Simulation summary

r²SCAN+rVV10 gives triclinic Ga₂ZnTe₂Se₂ in P1, triclinic a volume of the unit cell of 188.2 Å³, a number of atoms in the cell of 7 and a volume per atom of 26.88 Å³.
r²SCAN+rVV10 gives orthorhombic Y₅SiBi₂ in Pnma, orthorhombic a unit-cell volume (Z = 4) of 887.7 Å³ and a volume per atom of 27.74 Å³.
r²SCAN+D4 gives hexagonal nitrogen dioxide in P6₃mc, hexagonal a volume of the unit cell of 154.8 Å³ and a number of atoms in the cell of 12.
HSE06+D3(BJ) predicts that rhombohedral silicon phosphide in R-3m, rhombohedral has a unit cell volume (hexagonal axes) of 229.3 Å³, a number of atoms in the cell of 12 and a volume per atom of 19.11 Å³.
r2SCAN gives monoclinic Pt₃CuAu₂La₂ in Cm, monoclinic a volume of the conventional unit cell of 327.9 Å³ and a number of atoms in the cell of 16.
PET-OMat-S (machine-learned potential) gives tetragonal ZrSc₂BaO₆ in P4/mmm, tetragonal a unit-cell volume (Z = 1) of 132.7 Å³.
HSE06 predicts that LiYS2 in I41/amd has a conventional cell volume (16 atoms) of 326.4 Å³.
r²SCAN+D3(BJ) gives rhombohedral Pt₃TeSe₅ in R3, rhombohedral a unit cell volume (hexagonal axes) of 581.9 Å³, a number of atoms in the cell of 27 and a volume per atom of 21.55 Å³.
HSE06 predicts that monoclinic TiGeSiO₆ in Cc, monoclinic has a conventional cell volume of 604.4 Å³ and a number of atoms in the cell of 36.
PBEsol gives rhombohedral Al₃Ni₂CoRu₂ in R3m, rhombohedral a unit-cell volume (hexagonal axes) of 292.4 Å³ and a number of atoms in the cell of 24.
r2SCAN predicts that Ti2RuAu2 in I4/mmm has a conventional cell volume (Z = 2) of 158.7 Å³.
r²SCAN+rVV10 gives monoclinic Zr₂SrN₂Br₄ in P2₁/m, monoclinic a cell volume (Z = 2) of 477.5 Å³ and a volume per atom of 26.53 Å³.
HSE06+D3 predicts that cubic silicon tetrabromide in I-43m, cubic (remark: doubtful: two programs disagree under rev-vdW-DF2) has a unit-cell volume of 434.3 Å³ and a number of atoms in the cell of 10.
PET-OMat-S (machine-learned potential) gives rhombohedral CoMnLa₂O₆ a volume of the unit cell (hexagonal axes, 30 atoms) of 363.0 Å³.
PBEsol predicts that δ-TiH2 in Fm-3m has a unit cell volume of 83.80 Å³ and a number of atoms in the cell of 12.
rev-vdW-DF2 gives 3R-calcium digermanide a unit cell volume (hexagonal axes) of 214.7 Å³ and a number of atoms in the cell of 9.